DFT results

Task: estimate the r2SCAN result for Ga5Al2N5P2 (Cm).
Answer: volume of the unit cell 373.7 Å³, number of formula units Z 2 and volume per atom 13.34 Å³